KAgCoBr4 (I-4)
functional: r2SCAN+U+rVV10
total spin moment: 3.00 μB per formula unit

Sc2GaHfSe6 (C2/m)
functional: r2SCAN+rVV10
total spin moment per formula unit: 0.00 μB

FeAl2Ge (Cmcm)
functional: r2SCAN
magnetic moment: 0.00 μB/formula unit

Mo4MnGaSe8 (F-43m)
functional: BEEF-vdW
remark: another spin order may be lower
net moment: 4.01 μB per formula unit

Sr4Te3 (R-3m)
functional: optB86b-vdW
total spin moment: 0.00 μB/formula unit

CoAg (R-3m)
functional: PBE
remark: another spin order may be lower
net magnetic moment: 1.71 μB/formula unit

ScTaFe2 (P4/mmm)
functional: r2SCAN
magnetic moment: 0.00 μB/formula unit

GdSc2 (P6/mmm)
functional: PBE
magnetic moment: 0.00 μB/formula unit

Ti3TaRu3Co (P4mm)
functional: PBEsol
remark: another spin order may be lower
total spin moment: 1.41 μB per formula unit

Cs2MgI2Cl4 (P4/mmm)
functional: r2SCAN
magnetic moment: 0.00 μB/formula unit

copper molybdate (CuMoO4) (C2/c)
functional: MS0
magnetic moment: 1.00 μB per formula unit

InGeSiP (Pmm2)
functional: r2SCAN+rVV10
magnetic moment: 0.00 μB/formula unit

Gd3SnS (Pm-3m)
functional: LDA
remark: another spin order may be lower
net magnetic moment per formula unit: 20.60 μB

Fe6Co (R-3)
functional: r2SCAN
magnetic moment: 17.12 μB per formula unit

Tl4CdF6 (C2/m)
functional: HSEsol
total spin moment per formula unit: 0.00 μB

MgZr3N4 (I4/mmm)
functional: r2SCAN
magnetic moment: 0.00 μB/formula unit